Calculations on Li3(TeO3)(OH) [P2_1/m] with r2SCAN+rVV10 yield an energy above hull of 0.0 meV/atom, a cohesive energy of 4.11 eV/atom, a density of 3.48 g/cm³ and a formation energy with spin-orbit coupling of -1.756 eV/atom.

Calculations on Rb2NiVS4 [Fddd] with r2SCAN+rVV10 yield an energy above hull of 0.0 meV/atom, a cohesive energy of 4.17 eV/atom and a density of 3.32 g/cm³.

With r2SCAN+U, we obtain for Ti2VO3(PO4) [P1] an energy above hull of 57 meV/atom and a density of 3.67 g/cm³.

With r2SCAN+rVV10, we obtain for AgGaSnSe4 [I-4] an energy above hull of 10 meV/atom, a cohesive energy of 3.40 eV/atom, a density of 5.49 g/cm³ and a formation energy with spin-orbit coupling of -0.472 eV/atom. In the lab, AgGaSnSe4 (tetragonal) shows a density of 5.419 g/cm³ (calculated from X-ray cell).

Calculations on Ag2FeCrO4 [P-3m1] with r2SCAN+U yield an energy above hull of 2 meV/atom and a density of 6.57 g/cm³.

Calculations on Hf3Ni4Bi2Sb2 [I-42m] with r²SCAN yield an energy above hull of 0.0 meV/atom, a cohesive energy of 4.83 eV/atom, a density of 10.56 g/cm³ and a formation energy with spin-orbit coupling of -0.503 eV/atom.

With r²SCAN, we obtain for RaCu2O4 [I4_1/a] an energy above hull of 0.0 meV/atom, a cohesive energy of 4.28 eV/atom, a density of 7.11 g/cm³ and a formation energy with spin-orbit coupling of -1.339 eV/atom.

With r²SCAN, we obtain for Zr3Ni3Bi4 [I-43d] an energy above hull of 65 meV/atom, a cohesive energy of 4.39 eV/atom, a density of 10.58 g/cm³ and a formation energy with spin-orbit coupling of -0.328 eV/atom.

With r2SCAN+rVV10, we obtain for Na2GaAlSe4 [I-4] an energy above hull of 6 meV/atom, a cohesive energy of 3.58 eV/atom and a density of 3.71 g/cm³.

Calculations on CsKSiSeS2 [C2/m] with r2SCAN+rVV10 yield an energy above hull of 2 meV/atom, a cohesive energy of 3.84 eV/atom and a density of 3.11 g/cm³.

With r2SCAN+rVV10, we obtain for Al(C4O4)(OH)·3H2O [P-1] an energy above hull of 132 meV/atom, a cohesive energy of 4.86 eV/atom and a density of 1.93 g/cm³.

With r2SCAN+U+rVV10, we obtain for Mn3PdO8 [R-3m] an energy above hull of 81 meV/atom and a density of 5.15 g/cm³.

Calculations on CaBr2·H2O [Pnma] with r2SCAN+rVV10 yield an energy above hull of 0.0 meV/atom, a cohesive energy of 3.83 eV/atom and a density of 3.55 g/cm³.

Calculations on C4H7LiO2 [P2_1/c] with r2SCAN+rVV10 yield an energy above hull of 56 meV/atom, a cohesive energy of 4.53 eV/atom and a density of 1.28 g/cm³.

Calculations on Cs(NH3)2NH2 [C222_1] with r2SCAN+rVV10 yield an energy above hull of 16 meV/atom, a cohesive energy of 3.21 eV/atom and a density of 2.33 g/cm³.

With r²SCAN, we obtain for Eu2Mg(BO3)2 [C2/m] an energy above hull of 0.0 meV/atom, a cohesive energy of 6.23 eV/atom and a density of 5.98 g/cm³.

With r²SCAN, we obtain for paraelastic NdP5O14 (remark: 4f levels left out) an energy above hull of 0.0 meV/atom and a density of 3.32 g/cm³. When NdP5O14 (monoclinic I, P21/c) is measured, the density is 3.37 g/cm³ (from lattice constants).

With r2SCAN+rVV10, we obtain for Mg(BC4N4)2·2H2O [I-42d] an energy above hull of 460 meV/atom, a cohesive energy of 5.40 eV/atom and a density of 1.41 g/cm³.

Calculations on LiAg3HfTe4 [P-43m] with r2SCAN+rVV10 yield an energy above hull of 37 meV/atom, a cohesive energy of 3.62 eV/atom, a density of 6.34 g/cm³ and a formation energy with spin-orbit coupling of -0.521 eV/atom.

Calculations on K2NaCrBr6 [P21/c] with r2SCAN+U+rVV10 yield an energy above hull of 4 meV/atom and a density of 3.63 g/cm³.

Calculations on Ni3VO4(AsO4) [C2/m] with r2SCAN+U yield an energy above hull of 0.0 meV/atom and a density of 5.18 g/cm³.

Calculations on rocksaline MgMoN2 with r²SCAN yield an energy above hull of 0.0 meV/atom, a cohesive energy of 5.30 eV/atom and a density of 6.38 g/cm³.

Calculations on Rb2TeOF4 [Cmcm] with r²SCAN yield an energy above hull of 0.0 meV/atom, a cohesive energy of 3.72 eV/atom, a density of 4.22 g/cm³ and a formation energy with spin-orbit coupling of -2.443 eV/atom.

With r2SCAN+rVV10, we obtain for Au3F8 [P2_1/c] an energy above hull of 0.0 meV/atom, a cohesive energy of 2.82 eV/atom, a density of 8.01 g/cm³ and a formation energy with spin-orbit coupling of -1.158 eV/atom.

With r2SCAN+rVV10, we obtain for KPb2AcCl8 [Pmmm] an energy above hull of 47 meV/atom, a cohesive energy of 3.86 eV/atom, a density of 4.57 g/cm³ and a formation energy with spin-orbit coupling of -2.015 eV/atom.

Calculations on K2In3GaBr6 [C2/m] with r2SCAN+rVV10 yield an energy above hull of 92 meV/atom, a cohesive energy of 2.87 eV/atom and a density of 3.92 g/cm³.

Calculations on KTl2CeOF5 [I4mm] with r²SCAN yield an energy above hull of 116 meV/atom, a cohesive energy of 4.46 eV/atom, a density of 5.54 g/cm³ and a formation energy with spin-orbit coupling of -2.799 eV/atom.

With r²SCAN, we obtain for Rb3BaZn2F9 [P-3m1] an energy above hull of 60 meV/atom, a cohesive energy of 4.06 eV/atom and a density of 4.50 g/cm³.

With r2SCAN+U, we obtain for Rb2KCeCl6 [P2_1/c] an energy above hull of 19 meV/atom and a density of 2.72 g/cm³.

Calculations on NaSm(SeO3)(SeO4) [P21/c] with r²SCAN (remark: 4f levels left out) yield an energy above hull of 0.0 meV/atom and a density of 4.85 g/cm³.

Calculations on K3YSi2O7 [P6_3/mmc] with r²SCAN yield an energy above hull of 0.0 meV/atom, a cohesive energy of 5.70 eV/atom and a density of 3.05 g/cm³.

With r²SCAN, we obtain for CaLu2O4 [Fd-3m] an energy above hull of 36 meV/atom, a cohesive energy of 6.80 eV/atom and a density of 7.20 g/cm³. In the lab, CaLu2O4 (CaFe2O4 type, Pnma) shows a density of 8.09 g/cm³ (single crystal, X-ray diffraction).